DFT results

| crystal | symmetry | functional | result |
|---|---|---|---|
| NaBa11Nd6Zn36 | Imm2 | DFT-r2SCAN | volume of the unit cell (Z = 2) 2676 Å³ |
| In2Al3BN6 | P3m1 | DFT-PBE | volume of the unit cell (12 atoms) 139.3 Å³; volume per atom 11.61 Å³ |
| HfSi₂C₃ | No. 36 | DFT-r2SCAN | volume of the unit cell 282.9 Å³; number of atoms in the cell 24; volume per atom 11.79 Å³ |
| Nb₅Cr | No. 65 | SevenNet-l3i5 (machine-learned potential) | volume of the unit cell 209.8 Å³; number of formula units Z 2 |
| Sr₃CdGe₄Si | No. 8 | PET-MAD-S 1.6 (machine-learned potential) | volume of the unit cell 449.9 Å³; number of atoms in the cell 18; volume per atom 25.00 Å³ |
| Ta₂NbPd₃ | No. 51 | DFT-r2SCAN | volume of the unit cell 192.8 Å³; number of atoms in the cell 12 |
| BaPdSn₂ | No. 63 | PET-OMat-S (machine-learned potential) | volume of the unit cell (Z = 4) 460.9 Å³ |
| europium(II) molybdate | No. 88 | DFT-r2SCAN | volume of the unit cell 332.9 Å³; number of atoms in the cell 24 |
| NbCo5 | P-62m | PET-OMat-S (machine-learned potential) | volume of the unit cell (6 atoms) 70.45 Å³; volume per atom 11.74 Å³ |
| Ti₂CSi | No. 194 | DFT-r2SCAN | volume of the unit cell 102.9 Å³; number of atoms in the cell 8 |
| Cs₂Na₂HfTe₄ | No. 21 | HISS | volume of the unit cell 811.4 Å³; number of formula units Z 2; volume per atom 45.08 Å³ |
| Au₂AgSn | No. 225 | DFT-PBEsol | volume of the unit cell 298.4 Å³; number of formula units Z 4 |